Computed values

With r²SCAN, we obtain for indium monosulfide (InS) (Pnnm, #58) a highest phonon frequency of 338 cm-1, a mean phonon frequency of 177 cm-1, a Debye temperature of the mean phonon frequency of 340 K, a widest phonon gap of 25 cm-1, a zero point energy of 32.9 meV/atom and an isochoric specific heat at 298 K of 0.315 J/(g K).